DFT results

1. Bi2Mo3O12 (P21/c), interstitial Mo: HSE06 hybrid DFT transition level above valence band (+6/+5) 1.34 eV, transition level below conduction band (+6/+5) 2.34 eV, transition level above valence band (+3/+2) 2.60 eV, transition level below conduction band (+3/+2) 1.08 eV, transition level above valence band (+2/+1) 3.30 eV, transition level below conduction band (+2/+1) 0.38 eV
2. ordered In₀.₂₅Ga₀.₇₅N (Cm, #8), Mg-for-In substitution: r2SCAN with HSE06 band edges (remark: further charges may be stable) transition level above valence band (0/-1) 0.42 eV, transition level below conduction band (0/-1) 1.76 eV
3. 4H-silicon carbide, complex formed by Si on the C site and C on the Si site: HSE06 hybrid DFT transition level above valence band (+1/0) 0.36 eV, transition level below conduction band (+1/0) 2.78 eV
4. GaAg₂BSe₄ (I4̄, #82), Si-for-Ga substitution: r2SCAN with HSE06 band edges transition level above valence band (+1/-1) 1.61 eV, transition level below conduction band (+1/-1) 0.32 eV